rock-salt KBr: theory against experiment

Shear modulus
- expt.: 7.86 GPa (rock salt, 300 K, Hill average of single-crystal constants, ultrasonic pulse)
- expt.: 7.2 GPa (rocksalt)
- expt.: 7.94 GPa (rock salt, 293 K, Hill average of single-crystal constants, resonance)
- calculated, HSE06: 7.97 GPa
- calculated, BLYP: 7.15 GPa
- calculated, PBE0: 7.97 GPa
- calculated, r²SCANh: 8.68 GPa
- calculated, LDA: 9.69 GPa
- calculated, MS2: 8.53 GPa
- calculated, revTPSS: 7.49 GPa
- calculated, PBEsol: 8.16 GPa
- calculated, PET-OMAD-S (machine-learned potential): 7.84 GPa
- calculated, HSEsol: 8.49 GPa
- calculated, revPBE: 6.41 GPa
- calculated, SevenNet-0+D3(BJ) (machine-learned potential): 9.76 GPa
- calculated, r2SCAN: 8.67 GPa
- calculated, PBE: 7.51 GPa

Pressure slope of the gap
- expt.: 180 meV/GPa (NaCl structure, from shift of lowest exciton absorption peak, up to 3 kbar, UV absorption under pressure)
- calculated, r²SCAN+rVV10: 169 meV/GPa

C12
- expt.: 5.8 GPa (NaCl type, single crystal, 298 K, adiabatic)
- calculated, r2SCAN: 4.57 GPa
- calculated, rev-vdW-DF2: 3.8 GPa
- calculated, RPBE: 5 GPa
- calculated, r²SCANh: 4.6 GPa
- calculated, SevenNet-0+D3(BJ) (machine-learned potential): 3.49 GPa
- calculated, PBE: 5.06 GPa
- calculated, LDA: 5.3 GPa
- calculated, PET-OMAD-S (machine-learned potential): 4.85 GPa
- calculated, vdW-DF3-opt2: 3.8 GPa
- calculated, optB88-vdW: 4 GPa
- calculated, PBEsol: 4.8 GPa
- calculated, PBE0: 5.1 GPa
- calculated, HSE06: 5.1 GPa
- calculated, BLYP: 5 GPa

Formation energy
- expt.: -394 kJ/mol, or -2.04 eV/atom (formation enthalpy, 298 K)
- expt.: -393.8 kJ/mol, or -2.0407 eV/atom (formation enthalpy, B1, 298.15 K)
- calculated, LDA: -2.08 eV/atom
- calculated, r²SCAN+D3: -2.009 eV/atom
- calculated, r²SCANh: -2.014 eV/atom
- calculated, r2SCAN: -1.988 eV/atom
- calculated, r²SCAN0: -2.046 eV/atom
- calculated, revPBE: -1.759 eV/atom
- calculated, MS2: -1.85 eV/atom
- calculated, PBE: -1.77 eV/atom
- calculated, HSE06: -1.894 eV/atom
- calculated, PBEsol: -1.851 eV/atom
- calculated, PBE+D3: -1.812 eV/atom
- calculated, vdW-DF-cx: -1.798 eV/atom
- calculated, HSEsol: -1.89 eV/atom
- calculated, PBE0: -1.908 eV/atom

Heat capacity at 300 K
- expt.: 52.3 J/(mol K) (heat capacity, 298 K)
- calculated, PBE: 52.32 J/(K mol KBr)
- calculated, PET-OMAD-S (machine-learned potential): 52.16 J/(K mol KBr)
- calculated, PBEsol: 51.84 J/(K mol KBr)
- calculated, r2SCAN: 51.34 J/(K mol KBr)
- calculated, LDA: 50.96 J/(K mol KBr)

Band gap
- expt.: 7.6 eV
- expt.: 7.4 eV
- calculated, vdW-DF2: 3.98 eV
- calculated, PBE0: 6.28 eV
- calculated, TASK: 7.86 eV
- calculated, PBEsol: 4.33 eV
- calculated, LDA: 4.31 eV
- calculated, GW (G₀W₀@PBE): 7.09 eV
- calculated, GW (G₀W₀@PBEsol): 7.04 eV
- calculated, revPBE: 4.40 eV
- calculated, GW (G₀W₀@HSE06): 7.39 eV
- calculated, B3LYP: 5.72 eV
- calculated, PBE: 4.32 eV
- calculated, GW (G₀W₀@LDA): 7.00 eV
- calculated, HSE06 with spin-orbit coupling, on the r²SCAN+rVV10 structure: 5.51 eV
- calculated, mTASK: 9.44 eV

Bulk modulus
- expt.: 14.8 GPa (NaCl structure, 298 K, adiabatic)
- expt.: 15 GPa
- expt.: 15.2 GPa (NaCl type, mean cation polyhedral modulus, equals crystal's by symmetry)
- expt.: 15.4 GPa (298 K, compressibility)
- calculated, HSE06+D3: 18.1 GPa
- calculated, optB88-vdW: 17.1 GPa
- calculated, vdW-DF-cx: 14.5 GPa
- calculated, PET-OMat, Reuss's bound at 300 K, on a structure that the potential relaxed and DFT didn't: 12 GPa
- calculated, SevenNet-0+D3(BJ) (machine-learned potential): 15.95 GPa
- calculated, revPBE: 10.6 GPa
- calculated, PBE0: 14.3 GPa
- calculated, r2SCAN: 16.05 GPa
- calculated, PBE+D3(BJ): 16.12 GPa
- calculated, RPA, on the r²SCAN+rVV10 structure: 17.5 GPa
- calculated, HSE06: 14.3 GPa
- calculated, r²SCAN+D4: 16.6 GPa
- calculated, PBEsol: 15.52 GPa
- calculated, LDA: 20.3 GPa

Electronic dielectric constant
- expt.: 2.33 (NaCl structure, square of refractive index)
- calculated, revPBE: 2.36
- calculated, r2SCAN: 2.445
- calculated, LDA: 2.659
- calculated, PBE: 2.499
- calculated, AM05: 2.505
- calculated, r²SCANh: 2.41
- calculated, HSE06: 2.39
- calculated, r²SCAN+rVV10: 2.49
- calculated, r²SCAN+rVV10 with independent particles and G0W0's gap, on the r²SCAN+rVV10 structure: 2.36
- calculated, PBEsol: 2.615
- calculated, r²SCAN+rVV10 with independent particles and HSE06's gap, on the r²SCAN+rVV10 structure: 2.59
- calculated, r²SCAN+rVV10 shifted to the HSE06 gap: 2.59
- calculated, RPBE: 2.34
- calculated, PBE0: 2.39

Young's modulus
- expt.: 27 GPa
- calculated, LAK: 25.1 GPa
- calculated, TPSS: 17.77 GPa
- calculated, SevenNet-0+D3(BJ) (machine-learned potential): 24.32 GPa
- calculated, revPBE: 16 GPa
- calculated, BLYP: 17.9 GPa
- calculated, HSE06: 20.2 GPa
- calculated, PBE: 19 GPa
- calculated, vdW-DF-cx: 20.4 GPa
- calculated, SCAN: 22.9 GPa
- calculated, PBE0: 20.2 GPa
- calculated, HSE06+D3: 23.6 GPa
- calculated, PBEsol: 20.82 GPa
- calculated, LDA: 25.1 GPa
- calculated, r2SCAN: 22.01 GPa

Debye temperature
- expt.: 177 K (representative value)
- calculated, LAK: 179 K
- calculated, SCAN: 174 K
- calculated, PBE0: 172 K
- calculated, BEEF-vdW: 170 K
- calculated, HSE06: 172 K
- calculated, optB88-vdW: 171 K
- calculated, PBE: 167.1 K
- calculated, LDA: 185.4 K
- calculated, AM05: 163 K
- calculated, r²SCAN+rVV10: 174 K
- calculated, vdW-DF3-opt2: 172 K
- calculated, r2SCAN: 178.3 K
- calculated, optB86b-vdW: 169 K
- calculated, PBEsol: 172.5 K